Calculated properties

[PBEsol] ScInSe3 (space group P6_3/mmc, No. 194): volume = 26.1 Å3/atom
[GW (G₀W₀@PBEsol)] ScInN2 (space group P-4m2), +2.4% uniaxial strain along [001]: calculated direct band gap = 2.715 eV
[r²SCAN+U] iron(IV) fluoride (FeF4) (space group Fdd2, No. 43): μ_0M_s = 0.00 T, energy of the lowest non-ferromagnetic order relative to the ferromagnetic state = -10 meV per magnetic atom
[optB88-vdW] La2PTe (space group P4/mmm, No. 123): volume = 31.2 Å3/atom
[RPBE] cubic diamond (carbon), +1.6% strain along the [001] axis, no transverse cell relaxation: lowest optical phonon frequency at Γ (imaginary shown as negative) = 1252 cm-1
[r2SCAN] orthorhombic YMnO3 (space group Pnma): crystal density = 5.64 g/cm^3, energy relative to competing phases = -39 meV atom⁻¹, cohesion energy = 6.20 eV per atom [lab value: YMnO3 (hexagonal, P63cm): density 5.14 g/cm³ (single crystal)]
[MACE-MPA-0 (machine-learned potential)] MoVCSi (space group P3m1, No. 156): volume = 12.0 Å3/atom
[PBEsol] bcc vanadium metal, +1.5% biaxial strain parallel to (110): density of states within about 0.2 eV of the Fermi energy = 1.719 states/eV per atom, average band velocity magnitude at EF = 4.026 10⁵ m/s, direction-averaged ωp = 8.320 eV, orientationally averaged ρλ figure of merit = 3.422 10⁻¹⁶ Ω m², E(ε) − E(0) = 3.116 meV atom⁻¹, average in-plane stress (σxx + σyy)/2 (tensile > 0) = 2.475 GPa [lab value: unstrained V (Im-3m): plasma energy 5.2 eV]